1. PtMnTeO6 (space group P-31c, no. 163): r²SCAN+U formation energy per atom -1.28 eV per atom
2. ZnPdPtSc (space group I-4m2, no. 119): MACE-MPA-0 (machine-learned potential) formation energy per atom -0.90 eV per atom
3. RuTcZr2 (space group Fm-3m, no. 225): r²SCAN formation energy per atom -0.59 eV per atom
4. Hf8As16H (space group Pm, no. 6), spin-unpolarized: r²SCAN formation energy per atom -0.76 eV per atom
5. MnSeO5 (space group C2/c, no. 15): OFR2 (remark: doubtful: it includes the strain energy of another functional's geometry) formation energy per atom -0.99 eV per atom
6. Al4Ag4La3 (space group Immm, no. 71): r²SCAN formation energy per atom -0.37 eV per atom
7. Y5Cu4Al (space group P4/mmm): r²SCAN formation energy per atom -0.27 eV per atom
8. ScIn2S4 (space group Imma): PET-MAD-S 1.6 (machine-learned potential) formation energy per atom -1.22 eV per atom
9. B3AsO6 (space group C2/c, no. 15): r²SCAN formation energy per atom -2.13 eV per atom
10. Ga2CuAuTe4 (space group I-42m, no. 121): HSE formation energy per atom -0.36 eV per atom
11. Zr2Ra3S7 (space group I4/mmm, no. 139): r²SCAN+rVV10 formation energy per atom -2.18 eV per atom
12. C15H17F2NO (space group P-1): r²SCAN+rVV10 formation energy per atom -0.16 eV per atom
13. As2S5 (space group Pccn, no. 56): HSE formation energy per atom -0.07 eV per atom [measured: As2S5 (amorphous): formation enthalpy = -146 kJ/mol (298.15 K)]
14. Nb2Zr4C3As3 (space group C2/c, no. 15): r²SCAN formation energy per atom -1.02 eV per atom
15. NiPd2Zn3 (space group P-3m1): r²SCAN formation energy per atom -0.44 eV per atom
16. AlN (space group P63/mmc, no. 194): PET-OMat-S+D3(BJ) (machine-learned potential) formation energy per atom -1.29 eV per atom [measured: AlN (P63mc): formation enthalpy = -318 kJ/mol (298.15 K)]
17. MoReS3Te (space group P3m1, no. 156): HSE06+D3(BJ) formation energy per atom -0.60 eV per atom
18. AuCs (space group Fm-3m, no. 225): r²SCAN+rVV10 formation energy per atom -0.21 eV per atom
19. Zr9SnO20 (space group C2/m): r²SCAN formation energy per atom -3.49 eV per atom
20. PbCu2Dy (space group Fm-3m, no. 225): MACE-MPA-0 (machine-learned potential) formation energy per atom -0.20 eV per atom
21. TaY2NaO6 (space group R3, no. 146): r²SCAN formation energy per atom -3.35 eV per atom
22. NiSrN (space group Cmcm, no. 63): r²SCAN formation energy per atom -0.60 eV per atom
23. Al3LiAs2Se2 (space group P-4m2, no. 115): r²SCAN formation energy per atom -0.94 eV per atom
24. Ni2La5As (space group P21/c, no. 14): r²SCAN formation energy per atom -0.58 eV per atom
25. Zn2Au2Y3Si4 (space group Immm, no. 71): r²SCAN formation energy per atom -0.72 eV per atom
26. PaH2P2O6 (space group P-3m1, no. 164): r²SCAN+rVV10 formation energy per atom -2.33 eV per atom
27. Cs3PCl6 (space group P21/c, no. 14): r²SCAN+rVV10 formation energy per atom -1.68 eV per atom
28. Ga2BaGeS6 (space group P1, no. 1): r²SCAN formation energy per atom -1.11 eV per atom
29. InNi2Au (space group I-4m2, no. 119): BEEF-vdW formation energy per atom -0.03 eV per atom
30. NbMn2B4 (space group Immm): r²SCAN formation energy per atom -0.60 eV per atom
31. GaBa4O (space group P21/m, no. 11): r²SCAN formation energy per atom -1.06 eV per atom
32. ScBe2SmS5 (space group Cm, no. 8): r²SCAN+rVV10 formation energy per atom -1.79 eV per atom